Br$_{6}$PbRbSb [P312] was studied in r²SCAN+rVV10, where its E$_{hull}$ equals 54 meV/atom, its E$_{coh}$ equals 2.80 eV/atom, its density equals 4.25 g/cm3 and its formation energy per atom including spin-orbit coupling equals -1.028 eV/atom.

a-Zr$_{0.8}$La$_{0.2}$O$_{1.38}$N$_{0.35}$ on GaN was studied in r²SCAN with hybrid band edges (remark: a learned potential made the glass), where its hole injection barrier equals -0.075 eV.

O$_{4}$SiSr$_{2}$ [Pnma] was studied in r2SCAN meta-GGA, where its largest eigenvalue of κ$_{lat}$ (r2SCAN, phonon BTE, T = 300 K) equals 4.39 W/mK.

A chromium interstitial (Cr$_{i}$) in wurtzite AlN was studied in r²SCAN with HSE06 band edges, where its (+2/+3) level relative to the valence band maximum equals 2.03 eV, its (+2/+3) level's depth below the conduction band minimum equals 3.57 eV, its (+1/+2) level relative to the valence band maximum equals 2.91 eV, its (+1/+2) level's depth below the conduction band minimum equals 2.69 eV, its (0/+1) level relative to the valence band maximum equals 4.37 eV and its (0/+1) level's depth below the conduction band minimum equals 1.23 eV.

Ba$_{2}$La$_{2}$NiO$_{12}$W$_{2}$ [R-3m] was studied in r²SCAN+U, where its V$_{zz}$(Ba) equals 2.23 ×10²¹ V/m², its quadrupole asymmetry parameter for barium equals 0.00, its magnitude of the Ba quadrupole coupling constant equals 12.7 MHz, its highest nuclear quadrupole resonance frequency of barium equals 6.35 MHz, its V$_{zz}$(La) equals -9.90 ×10²¹ V/m² and its quadrupole asymmetry parameter for lanthanum equals 0.00.

Within HISS, a (11-20) film of YCuP (about 8 Å thick (on the ordered crystal's own axes), with Au for the outermost Cu) is found to have an E$_{vac}$ − E$_{F}$ of 4.60 eV.

The zirconium–aluminum complex (ZrHf–AlHf) in monoclinic HfO$_{2}$ [P2$_{1}$/c] was studied in HSE06 hybrid DFT (remark: the host may rearrange around Al_Hf–Zr_Hf(+1); the host may rearrange around Al_Hf(+1)), where its binding energy of the complex ((Al$_{Hf}$–Zr$_{Hf}$)$^{+1}$ formed from Al$_{Hf}^{+1}$ + Zr$_{Hf}^{0}$, energy cost of separating the pair) equals 0.02 eV.

Within HSE06 hybrid DFT, C$_{5}$H$_{8}$N$_{12}$O$_{5}$ [P-1] is found to have a computed E$_{g}$ of 3.91 eV.